Q: What does r2SCAN give for Bi$_3$ClO$_4$ [P4/mmm, No. 123]?
A: The volume of the conventional unit cell is 140.3 Å³ and the number of atoms in the cell is 8.

Task: estimate the HSE06 result for BePO2N [Cc].
Answer: volume of the conventional unit cell (20 atoms) 204.0 Å³

Q: What does r2SCANh give for F$_4$Lu$_2$Se [P4$_2$/mnm, No. 136]?
A: The volume of the conventional unit cell (14 atoms) is 187.2 Å³.

Q: What does PBEsol give for CaMgP$_4$Si$_2$ [I-4, No. 82]?
A: The volume of the conventional unit cell is 328.4 Å³ and the number of atoms in the cell is 16.

Task: estimate the HSE06 result for PdAg [Pmmn].
Answer: volume of the conventional unit cell (4 atoms) 64.98 Å³

Q: What does r2SCAN give for Nb$_3$Pd [Cmmm, No. 65]?
A: The volume of the conventional unit cell is 136.7 Å³ and the number of atoms in the cell is 8.

Task: estimate the PBEsol result for chalcopyrite As$_2$MgSn.
Answer: volume of the conventional unit cell 441.1 Å³, number of atoms in the cell 16 and volume per atom 27.57 Å³

Q: What does revPBE give for cubic perovskite F$_3$KMn [Pm-3m, No. 221]?
A: The volume of the conventional unit cell (Z = 1) is 80.55 Å³.

Q: What does PET-OMat-S (machine-learned potential) give for BaYAg4 [C2/m]?
A: The volume of the conventional unit cell is 316.4 Å³ and the number of atoms in the cell is 12.

Task: estimate the HISS+SOC result for Ni$_3$Pb [I4/mmm, No. 139].
Answer: volume of the conventional unit cell 103.8 Å³, number of formula units Z 2 and volume per atom 12.97 Å³

Task: estimate the HISS result for CaF$_6$MgRb$_2$ [Fm-3m, No. 225].
Answer: volume of the conventional unit cell (40 atoms) 613.8 Å³

Q: What does MACE-MPA-0 (machine-learned potential) give for FeNiSe$_2$ [P-3m1, No. 164]?
A: The volume of the conventional unit cell (4 atoms) is 63.24 Å³.